Task: estimate the r2SCAN+U result for CoFe4O8Zn [F-43m, cubic].
Answer: E_form -1.65 eV atom⁻¹

Task: estimate the DFT-r2SCAN result for Ba2Mg7 [R-3m, rhombohedral].
Answer: E_form -0.07 eV atom⁻¹

Task: estimate the r2SCAN+rVV10 result for C19H10AuClF4NPS [P-1, triclinic].
Answer: E_form -0.19 eV atom⁻¹

Task: estimate the rev-vdW-DF2 result for PNBr2 [Cmc21].
Answer: E_form -0.48 eV atom⁻¹

Q: What does DFT-r2SCAN give for LiNa3S6U2 [C2/m, monoclinic]?
A: The E_form is -1.71 eV atom⁻¹.

Q: What does DFT-r2SCAN give for IrSiU [Pnma, orthorhombic]?
A: The E_form is -0.85 eV atom⁻¹.

Task: estimate the DFT-r2SCAN result for UGeS [I4/mmm] (remark: doubtful).
Answer: E_form -1.24 eV atom⁻¹

Task: estimate the optB88-vdW result for SrMn2C2 [I4/mmm] (remark: doubtful: it relaxed to a cell whose proportions differ from the given one's by over 8%).
Answer: E_form -0.22 eV atom⁻¹